ordered PtSi0.25Ge0.75 [Pm, No. 6]
functional: MACE-MPA-0 (machine-learned potential)
unit cell volume: 130.9 Å³
number of atoms in the cell: 8
volume per atom: 16.36 Å³

CrHfN2 [P-6m2, No. 187]
functional: PBEsol
conventional cell volume: 39.35 Å³
number of atoms in the cell: 4

ZnCN2 [I-42d]
functional: r2SCANh
unit-cell volume: 417.3 Å³
number of atoms in the cell: 32

BiYNa2Se4 [P2/m, No. 10]
functional: PBEsol
cell volume (Z = 1): 205.6 Å³